Simulation summary

According to DFT-r2SCAN, CaLa5Au6 (Immm, #71) has a volume of the conventional unit cell (24 atoms) of 633.4 Å³.
At the HISS level, W4AuGeC2 (P-6m2, #187) shows a volume of the conventional unit cell (8 atoms) of 106.8 Å³.
At the Stillinger-Weber (force field) level, ordered Cd0.75Zn0.25Te (P3m1, #156) shows a volume of the conventional unit cell of 259.5 Å³ and a number of atoms in the cell of 8.
At the DFT-r2SCAN level, LaIr3B2 (P6/mmm, #191) shows a volume of the conventional unit cell of 83.28 Å³ and a number of formula units Z of 1.
At the DFT-r2SCAN level, MgCu2Zn2 (R-3m, #166) shows a volume of the conventional unit cell (hexagonal axes, 15 atoms) of 204.9 Å³.
At the DFT-r2SCAN level, VFe (Fd-3m, #227) shows a volume of the conventional unit cell (Z = 8) of 196.3 Å³ and a volume per atom of 12.27 Å³.
According to DFT-r2SCAN, AuIn4 (Ccce) has a volume of the conventional unit cell (Z = 4) of 497.5 Å³ and a volume per atom of 24.87 Å³.
At the DFT-r2SCAN level, Pd5Pt4Al4 (I4/m, #87) shows a volume of the conventional unit cell (Z = 2) of 376.7 Å³ and a volume per atom of 14.49 Å³.
At the SCAN level, LiSrAl3N4 (P-1, #2) shows a volume of the conventional unit cell (Z = 4) of 410.4 Å³.
At the DFT-HSE06 level, RbSrCl3 (Pnma, #62) shows a volume of the conventional unit cell (Z = 4) of 681.5 Å³ and a volume per atom of 34.07 Å³.
According to DFT-PBEsol, Na3F2Cl (C2/c, #15) has a volume of the conventional unit cell (24 atoms) of 381.1 Å³.
According to r2SCAN+rVV10, BaSb2F12 (P-1) has a volume of the conventional unit cell of 207.9 Å³ and a number of formula units Z of 1.
According to DFT-PBEsol, Dy3Ag3Si2Ge (P-62m) has a volume of the conventional unit cell of 177.0 Å³ and a number of atoms in the cell of 9.
At the DFT-PBEsol level, HfTa2MoC4 (C2/m, #12) shows a volume of the conventional unit cell of 176.3 Å³ and a number of formula units Z of 2.
According to DFT-PBEsol, Cd4HfGeO8 (C2/m) has a volume of the conventional unit cell of 375.0 Å³, a number of formula units Z of 2 and a volume per atom of 13.39 Å³.
According to DFT-r2SCAN, BaRu6O12 (I4/m, #87) has a volume of the conventional unit cell (76 atoms) of 923.4 Å³ and a volume per atom of 12.15 Å³.
According to PET-OMat-S+D3(BJ) (machine-learned potential), HfTiSnS6 (R-3, #148) has a volume of the conventional unit cell (hexagonal axes, 54 atoms) of 1129 Å³.
According to DFT-r2SCAN, Zr6C5O (C2/m, #12) has a volume of the conventional unit cell of 310.1 Å³ and a number of formula units Z of 2.
According to SevenNet-l3i5 (machine-learned potential), Ta2Ru3C2N3 (P3m1, #156) has a volume of the conventional unit cell (10 atoms) of 115.9 Å³ and a volume per atom of 11.59 Å³.
At the DFT-PBEsol level, K2NiO2 (I4/mmm, #139) shows a volume of the conventional unit cell (Z = 2) of 194.0 Å³.
According to DFT-r2SCAN, ordered Ag2ZnSiSe1.5S2.5 (P1, #1) has a volume of the conventional unit cell of 351.9 Å³ and a number of atoms in the cell of 16.
According to r2SCAN+rVV10, TlGdSiS4 (P2_1, #4) has a volume of the conventional unit cell of 341.5 Å³, a number of formula units Z of 2 and a volume per atom of 24.39 Å³.
At the DFT-r2SCAN level, CsCl-type YZn shows a volume of the conventional unit cell of 45.26 Å³ and a number of atoms in the cell of 2.
At the MACE-MPA-0 (machine-learned potential) level, orthorhombic BaH2 shows a volume of the conventional unit cell (Z = 4) of 220.0 Å³ and a volume per atom of 18.34 Å³.
According to PET-OMAD-S (machine-learned potential), Sn3C2Ge (P3m1, #156) has a volume of the conventional unit cell of 116.5 Å³ and a number of formula units Z of 1.
According to PBE+D3(BJ), Sn2S3Se (C2/m, #12) has a volume of the conventional unit cell of 563.0 Å³, a number of formula units Z of 4 and a volume per atom of 23.46 Å³.
According to r2SCAN+rVV10, Rb3H2I (P-3m1, #164) has a volume of the conventional unit cell (6 atoms) of 201.0 Å³.
At the r2SCAN+rVV10 level, KZnSb (P4/nmm, #129) shows a volume of the conventional unit cell (6 atoms) of 168.9 Å³.
According to DFT-r2SCAN, AgBS3 (Cc) has a volume of the conventional unit cell (Z = 4) of 367.4 Å³ and a volume per atom of 18.37 Å³.
According to DFT-r2SCAN, Fe5Rh6Zn (Immm, #71) has a volume of the conventional unit cell (24 atoms) of 321.4 Å³.
According to HISS, In4P2BiSb (P-4m2) has a volume of the conventional unit cell (Z = 1) of 240.7 Å³.
At the DFT-PBE level, LuMnAl (P4_122, #91) shows a volume of the conventional unit cell of 213.1 Å³ and a number of formula units Z of 4.